First-principles data

Q: What does an estimate of the branch point (r²SCAN) give for ZnInNS [Pca2$_1$]?
A: The branch-point energy E$_{BP}$ above the valence-band edge is 1.35 eV.